Mn5Co6Ga (Cmmm) by HSE06 (remark: doubtful: the cell isn't fully relaxed) => unit cell volume (Z = 2) 319.3 Å³
monoclinic zinc diarsenide by vdW-DF-cx => unit cell volume 554.9 Å³, number of formula units Z 8
PbSi₃C₂Ge₂ (P4̄m2) by PBEsol => unit cell volume (8 atoms) 132.2 Å³
Sn₂GePb (P6̄m2) by PBEsol => unit cell volume (8 atoms) 264.6 Å³, volume per atom 33.08 Å³
RbAgAsCl₆ (C2) by r2SCAN+SOC => conventional cell volume (18 atoms) 563.3 Å³, volume per atom 31.29 Å³
KSmF₄ (Pnma) by r²SCAN => unit cell volume (24 atoms) 349.2 Å³
TiPtAl (P63/mmc) by r²SCAN => unit cell volume (6 atoms) 91.86 Å³
TlAgSe (P2₁3) by r2SCAN+rVV10 => unit cell volume 319.4 Å³, number of atoms in the cell 12, volume per atom 26.62 Å³
Cu₂ClI (P4mm) by PBE+D3(BJ) => unit cell volume 86.47 Å³, number of formula units Z 1, volume per atom 21.62 Å³
CrBrClF (P1̄) by r2SCAN+rVV10 => unit-cell volume (Z = 2) 168.1 Å³
Li₂In₄Bi₂SeS₃ (C2) by r²SCAN => volume of the conventional unit cell 671.9 Å³, number of atoms in the cell 24, volume per atom 27.99 Å³
MnBr2 (P-3m1) by revTPSS (remark: it relaxed far from the starting structure) => unit-cell volume 100.7 Å³, number of atoms in the cell 3, volume per atom 33.56 Å³
YMgPt2 (P63/mmc) by r²SCAN => cell volume (Z = 2) 155.0 Å³
Sr₃MgC₈ (Cm) by PBEsol => unit cell volume 412.5 Å³, number of atoms in the cell 24
CuInSe2 (P2/m) by r2SCAN+rVV10 => conventional cell volume (40 atoms) 954.4 Å³, volume per atom 23.86 Å³
Mg2GeSi2O8 (C2/m) by rigid-ion Morse (force field) => conventional cell volume (26 atoms) 271.9 Å³